First-principles data

| Crystal | Symmetry | Case | Method | Adsorption energy E_ads of CO calculated with the HSE06 hybrid functional [eV] |
|---|---|---|---|---|
| La3MgAlS7 | P63 | (11-20) surface | the study of adsorption in HSE06 (starting from r2SCAN's structures) | -0.33 |